We ran r2SCAN meta-GGA on Mn₄Co₄GeSi₃ (space group Pm) and found that its Fermi-level density of states is 0.17 per eV per atom.
We ran r²SCAN+rVV10 with HSE06 band edges on a S antisite on the Hg site (SHg) in Rb₂Hg₃S₄ (space group Ibam) (at (x, y, z) = (0, 0.34, 0.25), Wyckoff 8g) (remark: further charges may be stable; From another starting structure this defect rearranged the whole cell, so a lower form exists, its energies are upper limits, and its levels may be wrong) and found that its zero-phonon energy for electron capture at a centre of charge +1 is 1.67 eV, its lattice relaxation energy for electron capture by the +1 charge state is 0.74 eV, its mean phonon energy E_ph for capture of an electron by the +1 charge state is 25 meV, its classical electron capture barrier for charge state +1 is 0.29 eV, its emission peak energy for radiative electron capture in charge state +1 is 0.93 eV and its emission FWHM at 300 K for electron capture in charge state +1 is 0.48 eV.
We ran DFT (PBEsol) on YMnCuAs₂ (space group I4̄m2) (using the YMnCuP₂ cell parameters) and found that its DOS near E_F (about ±0.2 eV) is 0.562 states/eV per atom, its spin polarisation near the Fermi level is -38.29 %, its highest spin magnetic moment among all atomic sites is 1.534 Bohr magnetons, its E_MAE (easy axis > 0) is -0.011 meV per atom, its magneto-crystalline anisotropy energy (MAE) per volume (positive values favour an easy axis) is -0.126 MJ/m³ and its element-resolved orbital moment for the most magnetic element is 0.046 Bohr magnetons.
We ran r²SCAN+U and HSE06 on FeB4O7 (space group P21/m) and found that its electronic contribution to the dielectric constant is 3.16, its ionic contribution to the dielectric constant is 5.86, its RI is 1.78, its birefringence Δn is 0.038, its reflectance R (hν < E_g) is 0.078 and its electronic polarizability α_e is 9.23 Å³ per formula unit.
When KBa₂Ni₂F₉ (space group R3m) is calculated with r²SCAN+U, the distance to the convex hull is 9 meV per atom and the density is 5.04 g/cm^3.
When YTiIrO₆ (space group C2/c) is calculated with r2SCAN meta-GGA, the minimum iridium–oxygen bond distance d_min is 1.91 Å, the minimum titanium–oxygen bond distance d_min is 1.92 Å and the minimum yttrium–oxygen bond distance d_min is 2.27 Å.
We ran DFT-LDA on the (001) facet of CaRu₄Sn₆ (space group I4̄2m) (4.9 Å thick film) (remark: doubtful) and found that its DOS near E_F (about ±0.2 eV) is 1.194 states/eV per atom.
We ran HSE06 hybrid DFT on the (101̄0) facet of Mg₂Pd₃Sn (space group P3̄m1) (15.6 Å thick film) and found that its vacuum work function is 3.8 eV.